Computed values

Task: estimate the PBE+D3(BJ) result for a two-dimensional crystal of rhombohedral In1 S1 Sb1 Te2 in #160 (1-layer slab).
Answer: cleavage energy Ecl 0.4 J m-2

Task: estimate the rev-vdW-DF2 result for a two-dimensional crystal of CdI2-type platinum diselenide (2 layers thick).
Answer: cleavage energy Ecl 0.4 J m-2

Task: estimate the PBE+D3(BJ) result for a sheet of 3R-NbS2 in R3m (4 layers).
Answer: cleavage energy Ecl 0.6 J m-2

Q: What does PBEsol+D3(BJ) give for a two-dimensional crystal of monoclinic ordered In0.5Ga0.5Se0.75Te0.25 in #6 (2 layers thick)?
A: The cleavage energy Ecl is 0.5 J m-2.

Task: estimate the PBE+D3(BJ) result for a two-dimensional crystal of trigonal Mo1 Se1 Te1 in #156 (4 layers thick).
Answer: cleavage energy Ecl 0.7 J m-2

Q: What does revPBE+D3(BJ) give for a two-dimensional crystal of trigonal ordered InSe0.5S0.5 in #164 (1-layer slab)?
A: The cleavage energy Ecl is 0.5 J m-2.

Q: What does DFT (LDA) give for a sheet of HfTe2 in P-3m1 (2 layers)?
A: The cleavage energy Ecl is 0.4 J m-2.

Q: What does MACE-MPA-0+D3(BJ) (machine-learned potential) give for a sheet of BiSbSe2Te in R3m (3 layers)?
A: The cleavage energy Ecl is 0.4 J m-2.

Task: estimate the rev-vdW-DF2 result for a two-dimensional crystal of trigonal zirconium oxysulfide in #156 (3 layers thick).
Answer: cleavage energy Ecl 0.7 J m-2

Task: estimate the PBE+D3(BJ) result for a sheet of MgBrI in P3m1 (1 layer).
Answer: cleavage energy Ecl 0.2 J m-2

Task: estimate the DFT (LDA) result for a two-dimensional crystal of monoclinic ordered SnS1.5Se0.5 in #8 (2 layers thick).
Answer: cleavage energy Ecl 0.2 J m-2

Q: What does DFT (LDA) give for a sheet of PbCdTe2 in R3m (2 layers)?
A: The cleavage energy Ecl is 0.2 J m-2.

Q: What does PET-OMAD-S+D3(BJ) (machine-learned potential) give for a two-dimensional crystal of monoclinic Hf1 S1 Se1 in #10 (3 layers thick)?
A: The cleavage energy Ecl is 0.7 J m-2.

Q: What does PBE+D3(BJ) give for a two-dimensional crystal of triclinic S4 Se2 Sn3 in #2 (2 layers thick)?
A: The cleavage energy Ecl is 0.3 J m-2.

Q: What does PET-OMAD-S+D3(BJ) (machine-learned potential) give for a two-dimensional crystal of monoclinic Bi1 S3 Sb1 in #12 (2 layers thick)?
A: The cleavage energy Ecl is 0.6 J m-2.

Q: What does PET-OMat-S+D3(BJ) (machine-learned potential) give for a two-dimensional crystal of rhombohedral antimony telluride in #166 (2 layers thick)?
A: The cleavage energy Ecl is 0.4 J m-2.